{"formula": "orthorhombic VNb", "sg": "Cmmm", "xc": "MS-B86bl", "volume of the unit cell [Å³]": 62.70, "number of atoms in the cell": 4}
{"formula": "tetragonal scandium tantalate", "sg": "I41md", "xc": "DFT-PBEsol", "volume of the unit cell [Å³]": 283.8, "number of formula units Z": 4}
{"formula": "PdNiGe", "sg": "P4/nmm", "xc": "rMS-RPBEl", "unit cell volume [Å³]": 80.47, "number of formula units Z": 2, "volume per atom [Å³]": 13.41}
{"formula": "tetragonal Ti5AlSb2", "sg": "I4/mcm", "xc": "PET-OMAD-S (machine-learned potential)", "volume of the conventional unit cell [Å³]": 555.1, "number of atoms in the cell": 32}
{"formula": "LiHg4Po5", "sg": "I-4", "xc": "r²SCAN+rVV10", "unit-cell volume [Å³]": 725.8, "number of atoms in the cell": 20}
{"formula": "monoclinic Sr5Al2Sn7", "sg": "C2/m", "xc": "DFT-r2SCAN", "cell volume V [Å³]": 1753, "number of formula units Z": 4}
{"formula": "MoReS4", "sg": "P-6m2", "xc": "PBE+D3(BJ)", "volume of the conventional unit cell (6 atoms) [Å³]": 101.7, "volume per atom [Å³]": 16.94}
{"formula": "rhombohedral Ga7P3As4", "sg": "R3m", "xc": "DFT-PBEsol", "unit cell volume (hexagonal axes) [Å³]": 904.4, "number of formula units Z": 3}
{"formula": "orthorhombic ordered Mg0.25Cd0.5Hg0.25Se", "sg": "Pmm2", "xc": "rMS-RPBEl", "unit-cell volume [Å³]": 233.2, "number of atoms in the cell": 8, "volume per atom [Å³]": 29.15}
{"formula": "tetragonal HfRuGa5", "sg": "P4/mmm", "xc": "WC", "unit cell volume [Å³]": 116.7, "number of formula units Z": 1, "volume per atom [Å³]": 16.67}
{"formula": "tetragonal SrBaTi2O6", "sg": "P4/mmm", "xc": "SevenNet-0 (machine-learned potential)", "unit cell volume [Å³]": 127.0, "number of formula units Z": 1}
{"formula": "SrPb2As2", "sg": "P-3m1", "xc": "r²SCAN+rVV10", "volume of the conventional unit cell [Å³]": 153.8, "number of atoms in the cell": 5}
{"formula": "NiAs-type cobalt arsenide", "xc": "DFT-r2SCAN", "unit-cell volume (Z = 2) [Å³]": 53.80}
{"formula": "monoclinic Au2ZnSnSe3S", "sg": "Cm", "xc": "r²SCAN0", "unit cell volume (16 atoms) [Å³]": 397.9}
{"formula": "triclinic C10H8N2O2S", "sg": "P-1", "xc": "r²SCAN+rVV10", "cell volume V [Å³]": 461.4, "number of atoms in the cell": 46, "volume per atom [Å³]": 10.03}
{"formula": "rhombohedral CsFeF6", "sg": "R-3m", "xc": "DFT-HSE06", "volume of the conventional unit cell (hexagonal axes, 24 atoms) [Å³]": 440.6}
{"formula": "monoclinic Zn2In2NbN5", "sg": "C2", "xc": "DFT-r2SCAN", "cell volume (40 atoms) [Å³]": 548.0}
{"formula": "cubic Pt3Bi2Se2", "sg": "I213", "xc": "r²SCAN+rVV10", "unit cell volume [Å³]": 626.6, "number of atoms in the cell": 28}
{"formula": "tetragonal Ca5Au4Ga", "sg": "P4/mmm", "xc": "DFT-PBEsol", "volume of the conventional unit cell [Å³]": 229.4, "number of formula units Z": 1, "volume per atom [Å³]": 22.94}
{"formula": "orthorhombic Zr8C5N", "sg": "Immm", "xc": "PET-OMAD-S (machine-learned potential)", "conventional cell volume (Z = 2) [Å³]": 402.1}
{"formula": "YGaH6", "sg": "Fm-3m", "xc": "DFT-r2SCAN", "unit cell volume [Å³]": 452.0, "number of formula units Z": 4, "volume per atom [Å³]": 14.12}
{"formula": "rhombohedral BiRuTi2O6", "sg": "R3", "xc": "DFT-PBEsol", "volume of the unit cell (hexagonal axes) [Å³]": 339.0, "number of atoms in the cell": 30}
{"formula": "beta-zirconium monosilicide", "xc": "rev-vdW-DF2", "volume of the unit cell [Å³]": 140.5, "number of atoms in the cell": 8}
{"formula": "hexagonal ordered Ta0.5Nb0.5C", "sg": "P63/mmc", "xc": "DFT-PBEsol", "unit-cell volume (8 atoms) [Å³]": 87.60}